Calculated properties

Li3CePu2Se6 (space group C2/m) by r2SCAN meta-GGA → net spin moment 0.0 μB per atom